Calculated properties

[r²SCAN] KNaIn2S4 [No. 166]: conventional cell volume (hexagonal axes) = 537.8 Å³, number of formula units Z = 3, volume per atom = 22.41 Å³
[PET-OMAD-S (machine-learned potential)] Mg2PbS3 [No. 164]: conventional cell volume (Z = 1) = 120.3 Å³
[B1WC] BN [No. 225]: conventional cell volume = 41.70 Å³, number of formula units Z = 4, volume per atom = 5.213 Å³
[AM05] CaLaZnIn [F-43m]: conventional cell volume (16 atoms) = 431.9 Å³
[r²SCAN+U] K2FeF5 [No. 123]: conventional cell volume = 138.6 Å³, number of formula units Z = 1
[r²SCAN] D019 Co3Pt [P63/mmc]: conventional cell volume (Z = 2) = 96.00 Å³, volume per atom = 12.00 Å³
[GGA-PBEsol] Pd3NiGe8 [C2]: conventional cell volume = 395.8 Å³, number of formula units Z = 2, volume per atom = 16.49 Å³
[SCAN] V6CuPd [No. 200]: conventional cell volume = 104.9 Å³, number of formula units Z = 1
[r²SCAN+U] MgZn2V3O8 [No. 2]: conventional cell volume = 147.0 Å³, number of formula units Z = 1
[rev-vdW-DF2] Hg3Mg3S5Te [P3m1]: conventional cell volume (12 atoms) = 310.9 Å³
[r²SCAN] Ca2NiAg [No. 12]: conventional cell volume = 4102 Å³, number of atoms in the cell = 160
[GGA-PBEsol] Pd [No. 225]: conventional cell volume = 58.31 Å³, number of atoms in the cell = 4
[PET-MAD-S 1.6 (machine-learned potential)] InF3 [No. 221]: conventional cell volume = 70.55 Å³, number of formula units Z = 1
[RPBE] B2 RhAl [No. 221]: conventional cell volume = 27.52 Å³, number of formula units Z = 1
[r²SCAN] Cu2Sc3AlO8 [R-3m]: conventional cell volume (hexagonal axes) = 475.9 Å³, number of formula units Z = 3, volume per atom = 11.33 Å³
[GGA-PBE] MgZnO2 [No. 156]: conventional cell volume = 49.11 Å³, number of formula units Z = 1
[GGA-PBEsol] LaAu [No. 221]: conventional cell volume (Z = 1) = 51.28 Å³
[r²SCAN] In4GaBAs6 [No. 21]: conventional cell volume = 591.3 Å³, number of formula units Z = 2
[GGA-PBEsol] Zn2SnSiO6 [No. 146]: conventional cell volume (hexagonal axes, 30 atoms) = 296.1 Å³
[r²SCAN] ThIrC [No. 131]: conventional cell volume = 109.8 Å³, number of atoms in the cell = 6
[GFN1-xTB (tight binding)] In4N3As [No. 25]: conventional cell volume (8 atoms) = 152.9 Å³
[PET-OMat-S (machine-learned potential)] Bi2Ta3NbGe4Sb2 [No. 107]: conventional cell volume = 483.1 Å³, number of atoms in the cell = 24, volume per atom = 20.13 Å³
[HSE] YbH4N2 [No. 141]: conventional cell volume (Z = 4) = 266.5 Å³
[r²SCAN] GdIrH2 [No. 194]: conventional cell volume = 107.8 Å³, number of formula units Z = 2